Calculated properties

## CaAl2C2 (P-3m1)
HSE06's gap, shifted by Allen-Heine-Cardona theory (r2SCAN) and a learned potential's expansion (of a structure that only it relaxed) results
Eg (300 K, r2SCAN phonons): 1.44 eV